First-principles data

We ran r²SCAN+U+rVV10 shifted to the HSE06 gap on ordered VBr1.5Cl1.5 (P1) and found that its long-wavelength refractive index is 2.01, its high-frequency dielectric constant is 4.05, its refractive index n (λ = 589 nm) is 2.10, its birefringence Δn at long wavelengths is 0.194, its optical birefringence at 589 nm is 0.242 and its Abbe value is 12.

When Na2AlCrF8 (Cmmm) is calculated with r²SCAN+U shifted to the HSE06 gap, the long-wavelength refractive index is 1.41, the high-frequency dielectric constant is 1.99, the refractive index n (λ = 589 nm) is 1.42, the birefringence Δn at long wavelengths is 0.043, the optical birefringence at 589 nm is 0.046 and the Abbe value is 82.

When Ba2Fe2OSe2F2 (I4/mmm) is calculated with r²SCAN shifted to the HSE06 gap, the long-wavelength refractive index is 2.12, the high-frequency dielectric constant is 4.49, the refractive index n (λ = 589 nm) is 2.19, the birefringence Δn at long wavelengths is 0.132, the optical birefringence at 589 nm is 0.169 and the Abbe value is 20.

We ran r²SCAN+rVV10 shifted to the HSE06 gap on K3Sr2NpS6 (C2/m) and found that its long-wavelength refractive index is 2.11, its high-frequency dielectric constant is 4.47, its refractive index n (λ = 589 nm) is 2.28, its birefringence Δn at long wavelengths is 0.094, its optical birefringence at 589 nm is 0.153 and its lowest photon energy with direct absorption coefficient α_dir ≥ 1 μm⁻¹ is 2.46 eV.